Q: What does r²SCAN give for orthorhombic MgCu₆Zn₅ (Cmmm)?
A: The λ at the reflectance dip is 510 nm and the dip reflectivity R_dip is 31 %.

Task: estimate the r²SCAN result for MnNiRuSn (F-43m).
Answer: λ at the reflectance dip 420 nm and dip reflectivity R_dip 40 %

Q: What does r²SCAN give for Ag6RhF8 (R-3m)?
A: The λ at the reflectance dip is 400 nm and the dip reflectivity R_dip is 11 %.

Task: estimate the r²SCAN result for AgAl (P4/nmm).
Answer: λ at the reflectance dip 520 nm and dip reflectivity R_dip 67 %

Task: estimate the r²SCAN result for orthorhombic VFeCu (Cmcm).
Answer: λ at the reflectance dip 490 nm and dip reflectivity R_dip 50 %

Q: What does r²SCAN give for tetragonal YPt₂ZnAl (I4̄m2)?
A: The λ at the reflectance dip is 460 nm and the dip reflectivity R_dip is 38 %.

Q: What does r²SCAN give for tetragonal Ca₂PtSi₂ (P4/mbm)?
A: The λ at the reflectance dip is 650 nm and the dip reflectivity R_dip is 39 %.

Q: What does r²SCAN give for orthorhombic TaIrCu (Imm2)?
A: The λ at the reflectance dip is 570 nm and the dip reflectivity R_dip is 48 %.

Task: estimate the r²SCAN result for tetragonal ZnAl₄ (I4/m).
Answer: λ at the reflectance dip 700 nm and dip reflectivity R_dip 78 %

Q: What does r²SCAN give for tetragonal PdPt₂Au₉ (P4/mmm)?
A: The λ at the reflectance dip is 520 nm and the dip reflectivity R_dip is 50 %.

Task: estimate the r²SCAN result for tetragonal LaCu₂Al₂ (I4/mmm).
Answer: λ at the reflectance dip 620 nm and dip reflectivity R_dip 51 %

Task: estimate the r²SCAN result for tetragonal LaPdGaGe₂ (I4̄m2).
Answer: λ at the reflectance dip 670 nm and dip reflectivity R_dip 54 %

Task: estimate the r²SCAN result for hexagonal Y₃Mg₃RhZn₂ (P6̄2m).
Answer: λ at the reflectance dip 420 nm and dip reflectivity R_dip 42 %

Task: estimate the r²SCAN result for orthorhombic Zr₂Rh₂Ga (Immm).
Answer: λ at the reflectance dip 500 nm and dip reflectivity R_dip 43 %

Task: estimate the r²SCAN result for tetragonal SrCdGa₃ (I4̄m2).
Answer: λ at the reflectance dip 430 nm and dip reflectivity R_dip 58 %

Q: What does r²SCAN give for cubic YMgIr₄ (F4̄3m)?
A: The λ at the reflectance dip is 740 nm and the dip reflectivity R_dip is 62 %.